Calculated properties

Formula & Symmetry & Case & Functional & Remark & Result \\
\hline
ScMn$_3$Rh$_4$ & Im$\bar{3}$m & - & r²SCAN & - & Im ε$_{inter}$ at ħω = 3 eV 15; Im ε$_{inter}$ at ħω = 5 eV 12 \\
Na(100) on a Fe$_3$O$_4$(100) substrate & - & - & r2SCAN+rVV10 & - & work of separation W$_{sep}$ 1.81 J/m2; shortest interfacial contact distance 2.22 Å; contact potential difference V$_{CPD}$ -2.19 eV \\
Ca2AuGa3 & Fmmm & - & r²SCAN & - & shortest Ga–Ga distance 2.56 Å; nearest-neighbour bond length d(Au–Ga) 2.60 Å; nearest-neighbour bond length d(Ca–Ga) 3.16 Å; nearest-neighbour bond length d(Ca–Au) 3.17 Å \\
AgZnInSe$_3$ & Cm & - & r2SCAN+rVV10 & - & phonon cut-off frequency ν$_{max}$ 250 cm⁻¹; highest zone-centre LO frequency 250 cm⁻¹; ⟨ω$_{ph}$⟩ 133 cm⁻¹; Θ$_D$ from the first moment of the phonon DOS 255 K; maximum phonon gap 9 cm⁻¹; zero-point energy 24.7 meV atom⁻¹ \\
BaPbHf$_2$O$_6$ & Pmm2 & - & mBJ & doubtful & harmonic average of the effective mass of holes over crystal directions 1.832 m_0 \\
Cd$_5$HgSe$_6$ & P3m1 & - & r²SCAN & - & wavenumber of the lowest-lying optical phonon at the Brillouin zone centre (negative if imaginary) 18.30 cm⁻¹; directionally averaged lattice thermal conductivity κ$_L$ at 300 K 2.079 W m⁻¹ K⁻¹; in-plane (⊥ c) lattice thermal conductivity at 300 K 2.367 W m⁻¹ K⁻¹; orientation-averaged phonon thermal conductivity at 300 K for isotopically pure material 2.103 W m⁻¹ K⁻¹ \\
magnesite (magnesium carbonate) & R$\bar{3}$c & interstitial copper ($\mathrm{Cu_{i}}$), under the most favorable growth conditions for the defect & r2SCAN with HSE06 band edges & further charges may be stable & formation energy (E$_F$ = E$_g$/2) 4.26 eV \\
La$_2$Cu$_2$Ga & C2/m & neutral gallium on the copper site ($\mathrm{Ga_{Cu}}$), 35 atoms/cell & HSE & - & density of states within about 0.4 eV of the Fermi energy 0.657 states/eV per atom \\
SrMnWO$_6$ & P312 & - & HSE & - & formation energy from the elements -2.30 eV per atom \\
UPtCu$_4$ & F$\bar{4}$3m & - & r²SCAN & - & Hill-averaged Poisson ratio 0.327; polycrystalline P-wave velocity 4.505 km s⁻¹; transverse wave speed c$_T$ in a polycrystalline solid 2.283 km s⁻¹; Debye temperature from elastic constants 315.4 K \\
Zn$_2$CoSn & P6$_3$/mmc & - & HSE & - & formation energy from the elements 0.15 eV per atom \\
lead titanate & C2/c & titanium-site vacancy ($\mathrm{V_{Ti}}$), 4e Wyckoff site, (x, y, z) = (0, 0.7, 0.25) & r2SCAN with HSE06 band edges & - & zero-phonon line energy E$_{ZPL}$ for capture of an electron by the defect with charge -1 2.42 eV; Franck-Condon shift d$_{FC}$ for capture of an electron by a center of charge -1 1.73 eV \\
Lu$_3$SnC & Pm$\bar{3}$m & - & r²SCAN & - & nearest-neighbour bond length d(Lu–C) 2.36 Å; nearest-neighbour bond length d(Lu–Sn) 3.34 Å \\
BaAuSnGe$_2$ & I4mm & - & WC & - & mean atomic volume 24.3 Å^3/atom \\
B27 iron monoboride & - & - & r²SCAN & - & average QTAIM atomic volume of Fe 8.9 Å3; average QTAIM atomic volume of B 7.4 Å3 \\
Ru3RhCo6 & P3m1 & - & r²SCAN & - & density of states within about 0.2 eV of the Fermi energy 0.918 states/eV per atom; spin polarization around the Fermi energy -23.16 %; largest on-site spin moment 1.938 μ_B \\